| formula | space group | system | method | remark | specific surface energy [J/m^2] |
|---|---|---|---|---|---|
| orthorhombic Ti4MgN5 | Immm | (001) slab, 14.9 Å thin film | r2SCAN+rVV10 | - | 3.46 |
| tetragonal LiRbCl2 | P4/nmm | (100) slab, 9.4 Å thin film | DFT-r2SCAN | - | 0.22 |
| orthorhombic GaPt5Mn2 | Pbam | (201) slab | DFT-r2SCAN | - | 1.62 |
| rhombohedral ZnHg3Se2Te2 | R3m | (11-20) slab, 4.4 Å thin film | r2SCAN+rVV10 | doubtful: it includes the strain energy of another functional's geometry | 0.21 |